| crystal | functional | solute relaxation volume [Å^3] |
|---|---|---|
| Al with Zr in solid solution (600 K) | DFT-r2SCAN | 9.44 |